DFT results

Formula, Symmetry, Case, Method, Defect formation energy with EF halfway between the VBM and CBM [eV]
BeTe, F-43m, "Mg on Be's site, in the growth that favours it most", r2SCAN with HSE06 band edges, 0.73